GaAgTe4 [P2/m], at 1 GPa / r2SCAN meta-GGA / lowest q = 0 optical phonon frequency ν_opt (minus sign if imaginary) 46.18 cm-1
monoclinic Zn₆Te₅O [Pm, #6] / DFT (PBEsol) / lowest q = 0 optical phonon frequency ν_opt (minus sign if imaginary) -162.6 cm-1
monoclinic Li₃PTeSe₃ [Cm, #8] / r2SCAN meta-GGA / lowest q = 0 optical phonon frequency ν_opt (minus sign if imaginary) 47.53 cm-1 / average electronic part of the relative permittivity 5.186 / direction-averaged n(0) 2.277
tetragonal Hf₂Ge [I4/mcm, #140], -2% equibiaxial strain in (001) / HSE06 hybrid DFT / lowest q = 0 optical phonon frequency ν_opt (minus sign if imaginary) 90.48 cm-1
orthorhombic BaMg₂O₃ [Immm, #71], at 4 gigapascals / DFT (PBEsol) / lowest q = 0 optical phonon frequency ν_opt (minus sign if imaginary) 115.5 cm-1 / average electronic part of the relative permittivity 3.877 / direction-averaged n(0) 1.969
tetragonal W₂RuNi [I4/mmm, #139] / DFT (PBEsol) / lowest q = 0 optical phonon frequency ν_opt (minus sign if imaginary) 134.7 cm-1 / phonon-induced electrical resistivity parallel to the basal plane at room temperature 9.620 μΩ·cm / ρc (phonon-limited, 300 K) 12.08 μΩ·cm / electron-phonon coupling strength λ 0.382 / electronic mean free path at room temperature 9.884 nm
rhombohedral Sc₃As₂ [R3̄m, #166] / r2SCAN meta-GGA / lowest q = 0 optical phonon frequency ν_opt (minus sign if imaginary) 98.30 cm-1
trigonal Cd₂SeTe [P3m1, #156] / r2SCAN meta-GGA / lowest q = 0 optical phonon frequency ν_opt (minus sign if imaginary) 19.38 cm-1
orthorhombic TaZr₂SiGe [Pmc2₁, #26] / PET-MAD-S 1.6 (machine-learned potential) / lowest q = 0 optical phonon frequency ν_opt (minus sign if imaginary) 74.81 cm-1
SnPt2Se6 [P-3m1] / rVV10 / lowest q = 0 optical phonon frequency ν_opt (minus sign if imaginary) 24.10 cm-1
triclinic Sb₃AsO₄F₄ [P1, #1] / SevenNet-0+D3(BJ) (machine-learned potential) / lowest q = 0 optical phonon frequency ν_opt (minus sign if imaginary) 67.46 cm-1
trigonal BaSi₂ [P3̄m1, #164] / MACE-MPA-0 (machine-learned potential) / lowest q = 0 optical phonon frequency ν_opt (minus sign if imaginary) 131.7 cm-1